First-principles data

With r²SCAN, we obtain for tetragonal Sn<sub>3</sub>Mn<sub>5</sub>Zr<sub>2</sub> [P4/nmm] a unit cell volume of 375.8 Å³ and a number of formula units Z of 2.